Crystal, Symmetry, Theory, Result
MnGeBr4, C2/m, r²SCAN+U+rVV10, electron effective mass along [010] 0.34 mₑ; electron effective mass along [001] 0.44 mₑ; effective mass of electrons normal to the (100) plane 5.8 mₑ
C12H10N4O6, C2/c, r²SCAN+rVV10, electron eff. mass (13° off the (100) normal) 3.4 mₑ; electron effective mass along [010] 10 mₑ; electron effective mass me* at 13° from c 11 mₑ